Simulation summary

With r²SCAN, we obtain for Y2PtAu4In (space group R3m) a cell volume V (hexagonal axes) of 485.0 Å³ and a number of formula units Z of 3.
With EAM (force field), we obtain for PtCu4 intermetallic (space group R-3m, rhombohedral) a volume of the conventional unit cell (hexagonal axes, Z = 3) of 183.7 Å³.
Calculations on Sn5S3Se2 (space group Immm, orthorhombic) with MACE-MPA-0 (machine-learned potential) yield a unit-cell volume of 523.9 Å³ and a number of atoms in the cell of 20.
With GGA-PBEsol, we obtain for GaBa3Te4Br (space group I4/mcm, tetragonal) a unit cell volume (36 atoms) of 1236 Å³.
With LDA, we obtain for LaAgPdAu (space group Pmmm) a unit cell volume of 79.09 Å³ and a number of formula units Z of 1.
With r²SCAN, we obtain for TaSiTe (space group P4/nmm, tetragonal) a unit cell volume (Z = 2) of 130.1 Å³.
With r²SCAN, we obtain for the magnesium zinc telluride MgZnTe2 (space group R-3m, rhombohedral) a volume of the unit cell (hexagonal axes, 12 atoms) of 299.9 Å³.
Calculations on Bi3GaSe3Te3 (space group Pm, monoclinic) with LDA yield a unit-cell volume (10 atoms) of 286.6 Å³ and a volume per atom of 28.66 Å³.
With r²SCAN, we obtain for BaIrSi (space group P213) a cell volume (12 atoms) of 292.9 Å³ and a volume per atom of 24.41 Å³.
Calculations on zinc telluride (ZnTe) (space group P-1, triclinic) with bond-order (force field) yield a cell volume V (Z = 4) of 276.9 Å³.
Calculations on the potassium gallium hydride KGaH (space group C2/m, monoclinic) with SOGGA yield a unit cell volume (Z = 4) of 252.5 Å³.
With GGA-PBEsol, we obtain for Ti3Mo2Mn4Al3C6 (space group Cmcm) a volume of the conventional unit cell (Z = 4) of 768.2 Å³ and a volume per atom of 10.67 Å³.